PET-OMAD, harmonic (on a structure that the potential relaxed and DFT didn't) gives trigonal Na₂Tl (P3̄m1) an edge ratio ν_high/ν_low of the lowest-lying vibrational band gap predicted by an ML potential (1 for a gapless spectrum) of 1, a zero-point vibrational energy (ZPVE) from a machine-learning interatomic potential of 17.3 meV per atom, a harmonic lattice entropy at 298 K from ML force field phonons of 149.4 J/(mol K) and a harmonic heat capacity at 298 K by a learned potential of 73.2 J/(mol K). PET-OMAD-S (machine-learned potential) predicts that SrCaPd4P4 (Cmmm) has a linear CTE α_avg (300 K) of 15.11 10⁻⁶/K, a Grüneisen coefficient at a temperature of 300 K of 2.275, a molar heat capacity at constant pressure and 300 K of 238.2 J/(mol K) and a standard entropy at 298.15 K of 323.4 J/(mol K). r2SCAN, harmonic predicts that tetragonal LiPtH₂ (P4/mmm) (element: H) has an edge wavenumber ratio ν_high/ν_low for the first gap in the r2SCAN lattice vibration spectrum (1 in the absence of a gap) of 1.4, a r2SCAN ZPE of 104.1 meV per atom, a vibrational contribution to the entropy at 298 K using the r²SCAN functional of 72.0 J/(mol K), a mean vibration frequency of hydrogen atoms with the r²SCAN meta-GGA of 929 cm-1, a ⟨F⟩_H (r²SCAN) of 65 N/m and an RMS displacement of H along one axis at 0 K (r2SCAN) of 0.1531 Å. PBEsol predicts that AlSb (F-43m) (at 2 GPa) has a Grüneisen coefficient at a temperature of 300 K of 0.310, a molar heat capacity at constant pressure and 300 K of 45.24 J/(mol K) and a standard entropy at 298.15 K of 66.08 J/(mol K). Experimentally, AlSb (F-43m) at ambient pressure has a Grüneisen parameter of 0.6 (high-temperature value, thermal expansion), a heat capacity of 48.4 J/(mol K) (273 K) and a standard entropy of 15.53 cal/(mol K) (298 K). PET-OMAD-S (machine-learned potential) gives rock-salt calcium sulfide (CaS) (Fm3̄m) (under 1 GPa) a linear CTE α_avg (300 K) of 12.40 10⁻⁶/K, a Grüneisen coefficient at a temperature of 300 K of 1.342, a molar heat capacity at constant pressure and 300 K of 46.64 J/(mol K) and a standard entropy at 298.15 K of 55.70 J/(mol K). Experimentally, CaS (Fm-3m) at ambient pressure has a heat capacity of 47.4 J/(mol K) (single crystal, 298 K) and a standard entropy of 13.5 cal/(mol K) (crystalline solid, 298.15 K, low-temperature calorimetry). Experimentally, CaS (rock salt, Fm-3m) at ambient pressure has a linear thermal expansion coefficient of 17 10⁻⁶/K (298 K). PBEsol gives tetragonal zirconium germanate (ZrGeO₄) (I4₁/a) a frequency of the lowest Γ-point optical mode (negative values denote imaginary frequencies) of 160.3 cm-1, a linear CTE α_avg (300 K) of 4.434 10⁻⁶/K, a Grüneisen coefficient at a temperature of 300 K of 1.021, a molar heat capacity at constant pressure and 300 K of 108.90 J/(mol K) and a standard entropy at 298.15 K of 96.48 J/(mol K). PET-OMAD-S (machine-learned potential) predicts that rhombohedral MgZnO₂ (R3̄m) has a standard entropy at 298.15 K of 74.04 J/(mol K). a learned potential, quasi-harmonic to first order, at constant pressure, on a structure that the potential relaxed and DFT didn't gives tetragonal LaIr₆CuGa₉ (I4mm) a constant-pressure heat capacity at 300 K from a machine-learning potential of 413 J/(mol K). PET-OMat, harmonic (on a structure that the potential relaxed and DFT didn't) predicts that monoclinic KCrSn₂O₆ (P2/m) has an edge ratio ν_high/ν_low of the lowest-lying vibrational band gap predicted by an ML potential (1 for a gapless spectrum) of 1, a zero-point vibrational energy (ZPVE) from a machine-learning interatomic potential of 63.4 meV per atom, a harmonic lattice entropy at 298 K from ML force field phonons of 198 J/(mol K) and a harmonic heat capacity at 298 K by a learned potential of 195 J/(mol K). PET-OMAD-S (machine-learned potential) gives hexagonal YLuCo₆B₄ (P6/mmm) a linear CTE α_avg (300 K) of 9.668 10⁻⁶/K, a Grüneisen coefficient at a temperature of 300 K of 1.850, a molar heat capacity at constant pressure and 300 K of 252.2 J/(mol K) and a standard entropy at 298.15 K of 277.1 J/(mol K). PBEsol gives zircon-type LuVO4 (I41/amd) a linear CTE α_avg (300 K) of 3.851 10⁻⁶/K, a Grüneisen coefficient at a temperature of 300 K of 0.692, a molar heat capacity at constant pressure and 300 K of 112.20 J/(mol K) and a standard entropy at 298.15 K of 122.34 J/(mol K). In the lab, it shows a linear thermal expansion coefficient of 6.34 10⁻⁶/K (zircon, 298 to 1273 K, average over axes, high-temperature XRD). PBEsol predicts that delafossite CuInO2 (R-3m) has a frequency of the lowest Γ-point optical mode (negative values denote imaginary frequencies) of 125.0 cm-1, a linear CTE α_avg (300 K) of 4.143 10⁻⁶/K, an α⊥c(300 K) of 4.936 10⁻⁶/K, an αc at 300 K of 2.557 10⁻⁶/K, a Grüneisen coefficient at a temperature of 300 K of 0.647 and a molar heat capacity at constant pressure and 300 K of 80.80 J/(mol K).